Within DFT (PBEsol), Ba4KNb4O24Rb3Ti4 (R3m) is found to have a mass per unit volume of 5.73 g/cm³ and an energy relative to competing phases of 20 meV/atom.
Within r2SCAN meta-GGA, GaIn5Rh4Ru2 (I4mm) is found to have a mass per unit volume of 10.91 g/cm³, a mean nearest-neighbor separation of 2.716 Å, a length of lattice vector a of 4.492 Å, a cell parameter along the c axis of 18.97 Å, a mean nearest-neighbour (NN) distance of gallium for a coordination number of 8 of 2.709 Å and a mean nearest-neighbour (NN) distance of indium for a coordination number of 8 of 2.755 Å.
Within r2SCAN meta-GGA, Bi2O12Sm2Ti3 (I4/mmm) is found to have a mass per unit volume of 7.45 g/cm³.
Within HSE06 hybrid DFT, Au2Li2SSe (C2/m) (-0.5% (010) biaxial strain) is found to have a mass per unit volume of 6.028 g/cm³, a mean nearest-neighbor separation of 2.403 Å, a minimum first-shell coordination distance d_min of Li of 2.445 Å and an out-of-plane strain normal to (010) of 0.498 %.